Computed values

| Formula | Space group | Case | Method | Result | measured |
|---|---|---|---|---|---|
| Zn3PtO5 | Pmn21 | - | PET-MAD, harmonic, on a structure that the potential relaxed and DFT didn't | MLIP ratio of the top to the bottom of the first phonon gap (1 if gapless) 1.05; zero-point energy from a machine-learned potential 64.0 meV/atom; harmonic lattice entropy at 298 K from ML force field phonons 182.7 J/(mol K) | - |
| PtNi3Al4 | No. 229 | - | PBEsol+DMFT | electronic specific heat coefficient Cel/T 7.816 mJ/(mol K²) | - |
| CsV2Br8 | No. 2 | - | r2SCAN+U+rVV10 | distance to the convex hull 86 meV/atom; DOS at EF 0.40 per eV per atom; unrenormalised electronic heat capacity coefficient 10.4 mJ/(mol K²); theoretical density 3.91 g cm⁻³ | - |
| MgAu2Zn2 | No. 139 | - | r²SCAN | distance to the convex hull 36 meV/atom; cohesive energy 2.63 eV per atom; DOS at EF 0.28 per eV per atom; unrenormalised electronic heat capacity coefficient 3.30 mJ/(mol K²); theoretical density 10.47 g cm⁻³; energy of formation including the spin-orbit interaction -0.344 eV per atom | - |
| CaYPt2 | No. 123 | - | r²SCAN | distance to the convex hull 27 meV/atom; cohesive energy 5.54 eV per atom; DOS at EF 0.40 per eV per atom; unrenormalised electronic heat capacity coefficient 3.80 mJ/(mol K²); theoretical density 10.19 g cm⁻³; energy of formation including the spin-orbit interaction -1.092 eV per atom | - |
| UIr2 | Fd-3m | - | r²SCAN | distance to the convex hull 0.0 meV/atom; cohesive energy 7.25 eV per atom; DOS at EF 1.34 per eV per atom; unrenormalised electronic heat capacity coefficient 9.45 mJ/(mol K²); theoretical density 19.38 g cm⁻³; energy of formation including the spin-orbit interaction -0.729 eV per atom | Sommerfeld coefficient 51.9 mJ/(mol K²), density 19.62 g/cm³ (MgCu2 type (C15), 293 K, X-ray powder diffraction) |
| Pd4Au3Ga2 | No. 12 | - | r²SCAN | distance to the convex hull 79 meV/atom; cohesive energy 3.94 eV per atom; DOS at EF 0.28 per eV per atom; unrenormalised electronic heat capacity coefficient 5.94 mJ/(mol K²); theoretical density 13.47 g cm⁻³; energy of formation including the spin-orbit interaction -0.353 eV per atom | - |
| Ag3AsSe4 | No. 31 | - | r2SCAN, harmonic, at constant volume | harmonic heat capacity at 298 K by r2SCAN 192.0 J/(mol K) | - |
| TiVGaC | P63mc | - | r2SCAN, quasi-harmonic to first order, at constant pressure, with the electrons' part, if any | heat capacity at constant pressure at 300 K (r2SCAN) 80.8 J/(mol K) | - |
| SrRhPdBi2 | P21/m | - | r2SCAN+rVV10 | distance to the convex hull 27 meV/atom; cohesive energy 4.02 eV per atom; DOS at EF 0.49 per eV per atom; unrenormalised electronic heat capacity coefficient 5.80 mJ/(mol K²); theoretical density 9.66 g cm⁻³; energy of formation including the spin-orbit interaction -0.510 eV per atom | - |
| BaAgGa | No. 198 | - | r²SCAN | distance to the convex hull 48 meV/atom; cohesive energy 2.97 eV per atom; DOS at EF 0.24 per eV per atom; unrenormalised electronic heat capacity coefficient 1.71 mJ/(mol K²); theoretical density 6.02 g cm⁻³ | - |
| Rb2GdIrO6 | No. 225 | - | r²SCAN | distance to the convex hull 5 meV/atom; cohesive energy 4.80 eV per atom; DOS at EF 0.53 per eV per atom; unrenormalised electronic heat capacity coefficient 12.5 mJ/(mol K²); theoretical density 6.96 g cm⁻³; energy of formation including the spin-orbit interaction -1.839 eV per atom | - |
| Ni2SbTe | P-6m2 | - | r2SCAN, harmonic, at constant volume | harmonic heat capacity at 298 K by r2SCAN 96.0 J/(mol K) | - |
| Sc2ZrTiCo4 | No. 123 | (100)-plane biaxial strain: +2.4% | PBEsol+DMFT | electronic specific heat coefficient Cel/T 36.704 mJ/(mol K²) | - |
| Rh3InGe2 | P63/mmc | - | r²SCAN | distance to the convex hull 52 meV/atom; cohesive energy 4.90 eV per atom; DOS at EF 0.27 per eV per atom; unrenormalised electronic heat capacity coefficient 3.78 mJ/(mol K²); theoretical density 10.06 g cm⁻³ | - |
| FePd2 | No. 139 | - | r²SCAN | distance to the convex hull 5 meV/atom; cohesive energy 4.44 eV per atom; DOS at EF 0.49 per eV per atom; unrenormalised electronic heat capacity coefficient 3.48 mJ/(mol K²); theoretical density 10.36 g cm⁻³ | - |